Calculated properties

Nb2IrSi2 (No. 127) by DFT (r2SCAN) => first-neighbor distance r(Si–Si) 2.33 Å, nearest-neighbour Ir–Si distance 2.38 Å, nearest-neighbour Nb–Si distance 2.66 Å